r2SCAN+rVV10 run on ZnC4N2S4O8F12 [P21/c] finished: Zn 3d orbital occupancy per atom = 10, VBM-referenced center of mass of the occupied Zn 3d partial DOS = -3.87 eV, C 2p orbital occupancy per atom = 1.5, VBM-referenced center of mass of the occupied C 2p partial DOS = -7.81 eV, N 2p orbital occupancy per atom = 4.0, VBM-referenced center of mass of the occupied N 2p partial DOS = -2.22 eV
r2SCAN run on Co₄NiS₈ [F4̄3m, #216] finished: Ni 3d orbital occupancy per atom = 8.6, centroid of the occupied Ni 3d PDOS (E_F = 0) = -2.25 eV, Co 3d orbital occupancy per atom = 7.6, centroid of the occupied Co 3d PDOS (E_F = 0) = -1.94 eV, S 3p orbital occupancy per atom = 4.4, centroid of the occupied S 3p PDOS (E_F = 0) = -3.90 eV
r2SCAN run on In₈Mg₁₅Ba₆ [Fm3̄m, #225] finished: Ba 5p orbital occupancy per atom = 6.0, centroid of the occupied Ba 5p PDOS (E_F = 0) = -14.00 eV, In 5s orbital occupancy per atom = 1.7, centroid of the occupied In 5s PDOS (E_F = 0) = -5.24 eV, In 5p orbital occupancy per atom = 3.1, centroid of the occupied In 5p PDOS (E_F = 0) = -1.98 eV
r2SCAN+U run on NpTlSbO₆ [Imma, #74] finished: O 2p orbital occupancy per atom = 4.7, VBM-referenced center of mass of the occupied O 2p partial DOS = -2.20 eV
r2SCAN run on KIn3O2F6 [P-3m1] finished: K 3p orbital occupancy per atom = 6.0, VBM-referenced center of mass of the occupied K 3p partial DOS = -10.18 eV, In 5s orbital occupancy per atom = 0.5, VBM-referenced center of mass of the occupied In 5s partial DOS = -4.46 eV, In 5p orbital occupancy per atom = 0.6, VBM-referenced center of mass of the occupied In 5p partial DOS = -2.96 eV
r2SCAN run on Y2Rh3Ga5 [Ibam] finished: Y 4d orbital occupancy per atom = 2.0, centroid of the occupied Y 4d PDOS (E_F = 0) = -2.47 eV, Rh 4d orbital occupancy per atom = 8.3, centroid of the occupied Rh 4d PDOS (E_F = 0) = -2.60 eV, Ga 4s orbital occupancy per atom = 1.1, centroid of the occupied Ga 4s PDOS (E_F = 0) = -6.71 eV
r2SCAN+U run on PuEuBa₂O₆ [P2₁/c, #14] finished: Pu 6d orbital occupancy per atom = 1.7, VBM-referenced center of mass of the occupied Pu 6d partial DOS = -3.15 eV, Pu 5f orbital occupancy per atom = 4.6, VBM-referenced center of mass of the occupied Pu 5f partial DOS = -1.70 eV, O 2p orbital occupancy per atom = 4.9, VBM-referenced center of mass of the occupied O 2p partial DOS = -2.19 eV
r2SCAN run on Au₇Ag₄Pt [P1̄, #2] finished: Pt 5d orbital occupancy per atom = 9.3, centroid of the occupied Pt 5d PDOS (E_F = 0) = -2.41 eV, Ag 4d orbital occupancy per atom = 9.9, centroid of the occupied Ag 4d PDOS (E_F = 0) = -4.55 eV, Au 5d orbital occupancy per atom = 9.8, centroid of the occupied Au 5d PDOS (E_F = 0) = -4.28 eV
r2SCAN run on Ru₅Nb₂YB₂ [Cmmm, #65] finished: B 2p orbital occupancy per atom = 2.4, centroid of the occupied B 2p PDOS (E_F = 0) = -4.02 eV
r2SCAN run on N₂H₁₀In₂B₂P₄O₁₈ [P1̄, #2] finished: O 2p orbital occupancy per atom = 5.0, VBM-referenced center of mass of the occupied O 2p partial DOS = -2.76 eV
r2SCAN+rVV10 run on ScInBr4 [C2/m] finished: Sc 3d orbital occupancy per atom = 1.5, In 5s orbital occupancy per atom = 1.9, VBM-referenced center of mass of the occupied In 5s partial DOS = -2.47 eV, In 5p orbital occupancy per atom = 0.8, Br 4p orbital occupancy per atom = 5.4, VBM-referenced center of mass of the occupied Br 4p partial DOS = -2.74 eV
r2SCAN run on Sn₂Rh₂Mg₇ [Immm, #71] finished: Rh 4d orbital occupancy per atom = 8.9, centroid of the occupied Rh 4d PDOS (E_F = 0) = -2.29 eV, Sn 5s orbital occupancy per atom = 1.7, centroid of the occupied Sn 5s PDOS (E_F = 0) = -7.65 eV, Sn 5p orbital occupancy per atom = 3.7, centroid of the occupied Sn 5p PDOS (E_F = 0) = -2.91 eV
r2SCAN run on ordered Mo₃Ge₀.₅Si₀.₅ [Pm3̄, #200] finished: Mo 4d orbital occupancy per atom = 5.3, centroid of the occupied Mo 4d PDOS (E_F = 0) = -3.13 eV, Ge 4s orbital occupancy per atom = 1.2, centroid of the occupied Ge 4s PDOS (E_F = 0) = -10.44 eV, Ge 4p orbital occupancy per atom = 2.9, centroid of the occupied Ge 4p PDOS (E_F = 0) = -4.53 eV
r2SCAN+U run on W₂VTlO₈ [P3̄m1, #164] finished: Tl 6s orbital occupancy per atom = 1.9, VBM-referenced center of mass of the occupied Tl 6s partial DOS = -3.59 eV, Tl 6p orbital occupancy per atom = 0.4, VBM-referenced center of mass of the occupied Tl 6p partial DOS = -4.35 eV, V 3d orbital occupancy per atom = 3.0, VBM-referenced center of mass of the occupied V 3d partial DOS = -2.43 eV
r2SCAN run on Pt₅IrTi₂ [Pbam, #55] finished: Ti 3d orbital occupancy per atom = 2.8, centroid of the occupied Ti 3d PDOS (E_F = 0) = -3.25 eV, Ir 5d orbital occupancy per atom = 8.0, centroid of the occupied Ir 5d PDOS (E_F = 0) = -3.38 eV, Pt 5d orbital occupancy per atom = 8.9, centroid of the occupied Pt 5d PDOS (E_F = 0) = -4.08 eV
r2SCAN+rVV10 run on Sn₃MnNa₃Se₈ [R3̄m, #166] finished: Mn 3d orbital occupancy per atom = 5.3, centroid of the occupied Mn 3d PDOS (E_F = 0) = -3.09 eV, Sn 5s orbital occupancy per atom = 1.4, centroid of the occupied Sn 5s PDOS (E_F = 0) = -7.82 eV, Sn 5p orbital occupancy per atom = 2.0, Se 4p orbital occupancy per atom = 4.7
r2SCAN run on Cu₄Sr₂GeAs₃ [P4̄m2, #115] finished: As 4s orbital occupancy per atom = 1.7, centroid of the occupied As 4s PDOS (E_F = 0) = -11.22 eV, As 4p orbital occupancy per atom = 4.3, centroid of the occupied As 4p PDOS (E_F = 0) = -3.31 eV
r2SCAN run on AlAg₂Sc₂ [Cmmm, #65] finished: Sc 3d orbital occupancy per atom = 1.9, centroid of the occupied Sc 3d PDOS (E_F = 0) = -1.67 eV, Ag 4d orbital occupancy per atom = 9.8, centroid of the occupied Ag 4d PDOS (E_F = 0) = -5.43 eV, Al 3p orbital occupancy per atom = 2.7, centroid of the occupied Al 3p PDOS (E_F = 0) = -2.41 eV
r2SCAN run on HgAg₂GeSeS₃ [Cm, #8] finished: Ge 4p orbital occupancy per atom = 2.2, Se 4p orbital occupancy per atom = 4.7, VBM-referenced center of mass of the occupied Se 4p partial DOS = -2.74 eV, S 3p orbital occupancy per atom = 4.8, VBM-referenced center of mass of the occupied S 3p partial DOS = -3.19 eV
r2SCAN run on K₃ErS₃O₁₂ [Pc, #7] finished: O 2p orbital occupancy per atom = 4.9, VBM-referenced center of mass of the occupied O 2p partial DOS = -2.68 eV
r2SCAN run on Sn₃Au₄MgBa₂ [P4̄m2, #115] finished: Sn 5p orbital occupancy per atom = 3.4, centroid of the occupied Sn 5p PDOS (E_F = 0) = -2.71 eV
r2SCAN+rVV10 run on C9H11N3O2 [Cc] finished: N 2p orbital occupancy per atom = 3.3, VBM-referenced center of mass of the occupied N 2p partial DOS = -5.03 eV
r2SCAN+rVV10 run on C7H14Cl2N4O2Zn [P-1] finished: N 2p orbital occupancy per atom = 3.8, VBM-referenced center of mass of the occupied N 2p partial DOS = -4.92 eV, H 1s orbital occupancy per atom = 0.6, VBM-referenced center of mass of the occupied H 1s partial DOS = -5.78 eV, Cl 3p orbital occupancy per atom = 5.7, VBM-referenced center of mass of the occupied Cl 3p partial DOS = -1.69 eV
r2SCAN run on NpSc₅N₆ [C2/m, #12] finished: Sc 3d orbital occupancy per atom = 1.4, centroid of the occupied Sc 3d PDOS (E_F = 0) = -3.56 eV, Np 6d orbital occupancy per atom = 1.9, centroid of the occupied Np 6d PDOS (E_F = 0) = -4.34 eV, Np 5f orbital occupancy per atom = 3.8, centroid of the occupied Np 5f PDOS (E_F = 0) = -1.48 eV